Calculated properties

SnGe4C (space group P2_1) by MACE-MPA-0 (machine-learned potential) => cell volume V 243.7 Å³, number of formula units Z 2, volume per atom 20.31 Å³
Na2CaCl4 (space group Cmmm) by PET-OMat-S (machine-learned potential) => cell volume V (Z = 2) 382.3 Å³
Ni2Sc (space group Fd-3m) by r2SCAN => cell volume V (Z = 8) 321.1 Å³
2H β-gallium selenide by SevenNet-l3i5+D3(BJ) (machine-learned potential) => cell volume V (Z = 4) 196.7 Å³
MgCu2-type Mo2Hf by BLYP => cell volume V (24 atoms) 449.5 Å³
rock-salt AgF (space group Fm-3m) by RPBE => cell volume V (8 atoms) 137.8 Å³, volume per atom 17.23 Å³
Nb5N6 (space group P6_3/mcm) by PBE => cell volume V (22 atoms) 245.9 Å³, volume per atom 11.18 Å³
thallium hexafluoroantimonate (TlSbF6) (space group R-3) by PBEsol (remark: doubtful: two programs disagree under PBEsol) => cell volume V (hexagonal axes, Z = 3) 399.1 Å³, volume per atom 16.63 Å³
Ca(SCN)2·4H2O (space group P3_221) by r²SCAN+rVV10 => cell volume V (Z = 3) 664.6 Å³
La3POS2 (space group C2/m) by r2SCAN => cell volume V 763.6 Å³, number of atoms in the cell 28
Al2Rh3Y (space group P6/mmm) by r²SCAN+SOC => cell volume V (Z = 1) 100.3 Å³
LaZnSi (space group P-6m2) by r²SCAN-L => cell volume V (Z = 1) 67.45 Å³, volume per atom 22.48 Å³
manganese(II) bicarbonate (Mn(HCO3)2) (space group P2_1/c) by r²SCAN+U+rVV10 => cell volume V (22 atoms) 205.7 Å³
Al3Cu3Rh (space group R3m) by r2SCAN => cell volume V (hexagonal axes, Z = 3) 283.3 Å³
SnCdMg4S6 (space group P2/m) by PBEsol => cell volume V 226.9 Å³, number of formula units Z 1, volume per atom 18.91 Å³
titanium monoxide (TiO) (space group P-6m2) by HSE06 => cell volume V (2 atoms) 18.90 Å³, volume per atom 9.450 Å³
In4AuCuSc6 (space group I4/mmm) by r²SCAN+rVV10+SOC => cell volume V 497.2 Å³, number of atoms in the cell 24
Au2Ag7PdSn2 (space group Cm) by MACE-MPA-0 (machine-learned potential) => cell volume V (24 atoms) 449.3 Å³
CdZnGe2Bi4 (space group I-4) by PET-OMat-S (machine-learned potential) => cell volume V 558.6 Å³, number of formula units Z 2, volume per atom 34.91 Å³
InSeI (space group P3m1) by HSE06+D3 => cell volume V 95.30 Å³, number of atoms in the cell 3
Hg2Mg2Te3Se (space group Cm) by PBEsol => cell volume V 512.7 Å³, number of formula units Z 2
AlKTe2 (space group R3) by r²SCAN+rVV10 => cell volume V (hexagonal axes) 1469 Å³, number of atoms in the cell 36
CsRh2F7 (space group C2/c) by r2SCAN => cell volume V 590.4 Å³, number of formula units Z 4, volume per atom 14.76 Å³
Fe5Bi4SrO15 (space group P1) by r²SCAN+U => cell volume V (Z = 1) 331.5 Å³, volume per atom 13.26 Å³